rhombohedral Al2As4BGa (R3m, #160) | PET-OMat-S (machine-learned potential) | lowest optical phonon frequency at Γ (imaginary shown as negative) 55.03 cm^-1
Zr2P2O (C2/m) | DFT-PBEsol | lowest optical phonon frequency at Γ (imaginary shown as negative) 103.4 cm^-1
cubic Cu3LiTe4Ti (P-43m, #215), biaxially strained by +3% in the (111) plane | PET-MAD-S 1.6 (machine-learned potential) | lowest optical phonon frequency at Γ (imaginary shown as negative) 55.93 cm^-1
orthorhombic Au2CoCuSn2 (Immm, #71), uniaxial strain ∥ [100]: -1.5% | DFT-PBEsol (remark: not the ground state) | lowest optical phonon frequency at Γ (imaginary shown as negative) 50.18 cm^-1